First-principles data

crystal & symmetry & functional & cell volume V [Å³] & number of atoms in the cell \\
\hline
ZrTi2Co & Pnma & r²SCAN & 269.3 & 16 \\